Simulation summary

Within r2SCAN+rVV10, CsTbZnSe3 [Cmcm] is found to have an electron effective mass along the a axis of 0.26 mₑ, a conduction-band effective mass along c of 1.3 mₑ and an electron effective mass along [010] of 2.2 mₑ. Within r2SCAN+rVV10, orthorhombic Sr2PbS3 [Immm] is found to have an electron effective mass along [010] of 0.097 mₑ, an electron effective mass along the a axis of 1.9 mₑ and a conduction-band effective mass along c of 3.6 mₑ. SrErInBr6 [P-31c] was studied in r2SCAN+rVV10, where its electron effective mass in the ab plane equals 1.5 mₑ and its conduction-band effective mass along c equals 0.91 mₑ. Within r2SCAN+rVV10, tetragonal BaAuTeF [P4/nmm] is found to have an electron effective mass in the ab plane of 0.26 mₑ and a conduction-band effective mass along c of 2.5 mₑ. Ni2O(BO3) [Pnma] was studied in r2SCAN+U, where its conduction-band effective mass along c equals 1.5 mₑ, its electron effective mass along the a axis equals 5.2 mₑ and its electron effective mass along [010] equals 11 mₑ. Within r2SCAN+U, orthorhombic MgCrBO4 [Pnma] is found to have a conduction-band effective mass along c of 5.2 mₑ, an electron effective mass along [010] of 8.5 mₑ and an electron effective mass along the a axis of 17 mₑ. trigonal Cr3TeI6Cl [P3m1] was studied in r2SCAN+U+rVV10, where its electron effective mass in the ab plane equals 1.0 mₑ. Within r²SCAN, trigonal EuAl2Si2O8 [P-3c1] is found to have an electron effective mass in the ab plane of 0.46 mₑ and a conduction-band effective mass along c of 0.50 mₑ. Fe2PaWO8 [I-4m2] was studied in r2SCAN+U, where its electron effective mass in the ab plane equals 4.5 mₑ and its conduction-band effective mass along c equals 3.1 mₑ. Within r2SCAN+rVV10, monoclinic C12H8CdCl2N2 [C2/c] is found to have a me* at 30° from [101] of 1.1 mₑ, an electron effective mass along [010] of 2.9 mₑ and a me* at 14° from [10−1] of 9.1 mₑ. MgZn4Co6O16 [Cm] was studied in r2SCAN+U, where its electron effective mass along [010] equals 1.7 mₑ and its electron effective mass along the a axis equals 1.8 mₑ. tetragonal Nb2Co2GaBi [I-42d] was studied in r²SCAN, where its electron effective mass in the ab plane equals 1.3 mₑ and its conduction-band effective mass along c equals 1.4 mₑ. Within r2SCAN+rVV10, monoclinic C6H8Br2Cl4N4Pd [C2/c] is found to have an electron effective mass along [010] of 1.1 mₑ. Within r2SCAN+rVV10, KTaOBr4 [C2] is found to have an electron effective mass at 2° from the c axis of 0.70 mₑ, an electron effective mass along [010] of 5.1 mₑ and an electron eff. mass (2° off the (100) normal) of 36 mₑ. monoclinic LiCdCoF6 [C2/c] was studied in r2SCAN+U, where its electron effective mass along the a axis equals 8.8 mₑ and its electron effective mass along [010] equals 15 mₑ. orthorhombic KNaMnH9 [Pnma] was studied in r²SCAN, where its electron effective mass along [010] equals 1.2 mₑ, its electron effective mass along the a axis equals 4.9 mₑ and its conduction-band effective mass along c equals 6.7 mₑ. Within r²SCAN, Na2AcPuO6 [P21/c] is found to have an electron effective mass at 10° from the normal to the ab plane of 17 mₑ, an electron effective mass along [010] of 23 mₑ and an electron effective mass at 10° from the a axis of 24 mₑ. Within r2SCAN+rVV10, orthorhombic K2Li4BiSb [Pmm2] is found to have an electron effective mass along [010] of 0.19 mₑ, an electron effective mass along the a axis of 0.27 mₑ and a conduction-band effective mass along c of 0.29 mₑ. NH4FrF2 [Pnma] was studied in r²SCAN, where its electron effective mass along the a axis equals 0.43 mₑ, its conduction-band effective mass along c equals 0.45 mₑ and its electron effective mass along [010] equals 0.48 mₑ. Within r2SCAN+rVV10, BaCaMnSe3 [Cmcm] is found to have an electron effective mass along the a axis of 0.43 mₑ, an electron effective mass along [010] of 0.67 mₑ and a conduction-band effective mass along c of 0.80 mₑ. Within r2SCAN+rVV10, triclinic C26H36N2O6P2 [P-1] is found to have a conduction-band effective mass along c of 6.8 mₑ, an electron eff. mass (8° off the (100) normal) of 12 mₑ and an electron effective mass m* along a direction tilted 10° from the reciprocal axis b* of 29 mₑ. trigonal Ba3Sc2PuO9 [P-3m1] was studied in r²SCAN, where its electron effective mass in the ab plane equals 14 mₑ and its conduction-band effective mass along c equals 33 mₑ. Within r²SCAN, orthorhombic Rb4P2Se6·4H2O [Pnnm] is found to have a conduction-band effective mass along c of 0.35 mₑ, an electron effective mass along [010] of 0.43 mₑ and an electron effective mass along the a axis of 2.9 mₑ. hexagonal Cm(CO3)F [P-62m] was studied in r²SCAN, where its electron effective mass in the ab plane equals 22 mₑ.